First-principles data

monoclinic CoNiCu3Al5 [No. 8] by DFT-PBEsol => conventional cell volume (Z = 2) 261.9 Å³, volume per atom 13.10 Å³
B2 NbRu [No. 221] by DFT-PBEsol => cell volume (2 atoms) 30.86 Å³
rhombohedral RbNaCr2O4 [No. 166] by r²SCAN+U => unit-cell volume (hexagonal axes) 277.4 Å³, number of atoms in the cell 24
monoclinic Y2Co15Cu2 [No. 12] by DFT (r2SCAN) => volume of the unit cell 483.0 Å³, number of formula units Z 2
tetragonal Sc2IrIn [No. 123] by DFT (r2SCAN) => cell volume V 78.24 Å³, number of formula units Z 1, volume per atom 19.56 Å³
tetragonal ScCuSi [No. 129] by DFT-PBE => unit-cell volume 96.66 Å³, number of formula units Z 2
orthorhombic TaMn2B4 [No. 71] by DFT-PBEsol => volume of the conventional unit cell 120.2 Å³, number of atoms in the cell 14
orthorhombic InAlGa2As4 [No. 38] by DFT-PBEsol => volume of the conventional unit cell 384.4 Å³, number of formula units Z 2